SevenNet-l3i5 (machine-learned potential) predicts that Zn2RuY3 (P4/mmm) has a formation energy from the elements of -0.42 eV atom⁻¹. r²SCAN gives SnMg2Rb3F9 (P-3m1) a hull distance of 59 meV/atom, a cohesive energy per atom of 4.33 eV atom⁻¹, a density of 4.27 g/cm3 and a formation energy per atom including spin-orbit coupling of -3.201 eV atom⁻¹.